the Mn-Ru-Rh-Sn compound MnRuRhSn [F-43m, No. 216] was studied in r2SCAN meta-GGA, where its free-carrier plasma energy without interband screening equals 3.95 eV, its lowest plasmon energy equals 18.09 eV, its solar absorptance of an opaque sample equals 49 %, its luminous transmittance of a 10 nm thick film equals 24 % and its mean imaginary part of the interband dielectric function from 800 to 2500 nm equals 21.

Within r2SCAN meta-GGA, the Y-Ag-Ga compound YAg$_2$Ga$_2$ [P4/nmm, No. 129] is found to have a free-carrier plasma energy without interband screening of 5.65 eV, a minimum Drude plasma frequency over polarization directions of 5.12 eV, a lowest plasmon energy of 11.82 eV, a LSPR quality factor −ε′/ε″ (λ = 633 nm) of 0.64, a solar absorptance of an opaque sample of 34 % and a luminous transmittance of a 10 nm thick film of 36 %.

Within r²SCAN+rVV10, LaSc2Te4 [Cmcm] is found to have a free-carrier plasma energy without interband screening of 1.94 eV, a minimum Drude plasma frequency over polarization directions of 1.35 eV, a lowest plasmon energy of 15.82 eV, a solar absorptance of an opaque sample of 68 %, a luminous transmittance of a 10 nm thick film of 47 % and a width of the hyperbolic frequency range of 0.00 eV.

B2 TmMg [Pm-3m, No. 221] was studied in r2SCAN meta-GGA, where its free-carrier plasma energy without interband screening equals 4.59 eV, its lowest plasmon energy equals 12.05 eV, its LSPR quality factor −ε′/ε″ (λ = 633 nm) equals 0.27, its solar absorptance of an opaque sample equals 42 %, its luminous transmittance of a 10 nm thick film equals 30 % and its mean imaginary part of the interband dielectric function from 800 to 2500 nm equals 19.

Within r2SCAN meta-GGA, the zirconium indium nitride Zr$_7$In$_3$N$_2$ [Cmmm, No. 65] is found to have a free-carrier plasma energy without interband screening of 2.02 eV, a minimum Drude plasma frequency over polarization directions of 1.74 eV, a solar absorptance of an opaque sample of 46 %, a luminous transmittance of a 10 nm thick film of 20 % and a mean imaginary part of the interband dielectric function from 800 to 2500 nm of 33.

the barium cobalt boride BaCo$_2$B$_2$ [I4/mmm, No. 139] was studied in r2SCAN meta-GGA, where its free-carrier plasma energy without interband screening equals 3.09 eV, its minimum Drude plasma frequency over polarization directions equals 2.51 eV, its lowest plasmon energy equals 11.60 eV, its solar absorptance of an opaque sample equals 57 %, its luminous transmittance of a 10 nm thick film equals 40 % and its width of the hyperbolic frequency range equals 0.00 eV.

Within r²SCAN+rVV10, the Ba-Ni-Ir compound Ba$_2$NiIr [R3m, No. 160] is found to have a free-carrier plasma energy without interband screening of 2.20 eV, a minimum Drude plasma frequency over polarization directions of 1.50 eV, a lowest plasmon energy of 7.47 eV, a solar absorptance of an opaque sample of 54 %, a luminous transmittance of a 10 nm thick film of 36 % and a width of the hyperbolic frequency range of 0.00 eV.

Within r2SCAN meta-GGA, the La-Mg-Pd-Ga compound LaMgPd$_2$Ga [I-4m2, No. 119] is found to have a free-carrier plasma energy without interband screening of 4.85 eV, a minimum Drude plasma frequency over polarization directions of 3.96 eV, a lowest plasmon energy of 11.89 eV, a LSPR quality factor −ε′/ε″ (λ = 633 nm) of 0.79, a solar absorptance of an opaque sample of 33 % and a luminous transmittance of a 10 nm thick film of 41 %.

the Ag-Cd-In compound Ag$_2$CdIn$_2$ [C2/m, No. 12] was studied in r2SCAN meta-GGA, where its free-carrier plasma energy without interband screening equals 6.31 eV, its minimum Drude plasma frequency over polarization directions equals 6.16 eV, its lowest plasmon energy equals 9.39 eV, its LSPR quality factor −ε′/ε″ (λ = 633 nm) equals 0.65, its solar absorptance of an opaque sample equals 27 % and its luminous transmittance of a 10 nm thick film equals 13 %.

Within r2SCAN meta-GGA, Zr3Sn4Sb2 [C2] is found to have a free-carrier plasma energy without interband screening of 3.69 eV, a minimum Drude plasma frequency over polarization directions of 3.58 eV, a lowest plasmon energy of 16.03 eV, a solar absorptance of an opaque sample of 40 %, a luminous transmittance of a 10 nm thick film of 14 % and a width of the hyperbolic frequency range of 0.00 eV.

Within r2SCAN meta-GGA, the barium tantalum sulfide BaTaS$_3$ [P6$_3$/mmc, No. 194] is found to have a free-carrier plasma energy without interband screening of 2.45 eV, a minimum Drude plasma frequency over polarization directions of 1.40 eV, a lowest plasmon energy of 1.45 eV, a transparency bandwidth above the plasmon resonance of 0.90 eV, a solar absorptance of an opaque sample of 71 % and a luminous transmittance of a 10 nm thick film of 61 %.

Within r2SCAN meta-GGA, the Cu-Ag-Zn compound CuAgZn$_2$ [P4/mmm, No. 123] is found to have a free-carrier plasma energy without interband screening of 9.64 eV, a minimum Drude plasma frequency over polarization directions of 9.53 eV, a lowest plasmon energy of 9.79 eV, a LSPR quality factor −ε′/ε″ (λ = 633 nm) of 1.2, a solar absorptance of an opaque sample of 18 % and a luminous transmittance of a 10 nm thick film of 34 %.

Within r2SCAN meta-GGA, Ca3Ni2Rh2As4 [P-3m1] is found to have a free-carrier plasma energy without interband screening of 4.24 eV, a minimum Drude plasma frequency over polarization directions of 1.17 eV, a lowest plasmon energy of 15.47 eV, a solar absorptance of an opaque sample of 48 %, a luminous transmittance of a 10 nm thick film of 35 % and a width of the hyperbolic frequency range of 0.00 eV.

AgCu4Dy [F-43m] was studied in r2SCAN meta-GGA, where its free-carrier plasma energy without interband screening equals 3.58 eV, its lowest plasmon energy equals 10.23 eV, its LSPR quality factor −ε′/ε″ (λ = 633 nm) equals 0.10, its solar absorptance of an opaque sample equals 36 %, its luminous transmittance of a 10 nm thick film equals 24 % and its mean imaginary part of the interband dielectric function from 800 to 2500 nm equals 38.

the titanium vanadium nitride TiVN$_2$ [P4/mmm, No. 123] was studied in r2SCAN meta-GGA, where its free-carrier plasma energy without interband screening equals 3.07 eV, its lowest plasmon energy equals 12.26 eV, its LSPR quality factor −ε′/ε″ (λ = 633 nm) equals 0.66, its solar absorptance of an opaque sample equals 42 %, its luminous transmittance of a 10 nm thick film equals 34 % and its mean imaginary part of the interband dielectric function from 800 to 2500 nm equals 30.

the copper nickel telluride Cu$_2$NiTe$_3$ [P2$_1$/m, No. 11] was studied in r²SCAN+rVV10, where its free-carrier plasma energy without interband screening equals 3.65 eV, its minimum Drude plasma frequency over polarization directions equals 2.12 eV, its lowest plasmon energy equals 16.89 eV, its LSPR quality factor −ε′/ε″ (λ = 633 nm) equals 0.75, its solar absorptance of an opaque sample equals 43 % and its luminous transmittance of a 10 nm thick film equals 52 %.